{"compound": "NiPd2Te2", "space_group": "No. 150", "method": "DFT-r2SCAN", "volume of the conventional unit cell [Å³]": 304.5, "number of atoms in the cell": 15}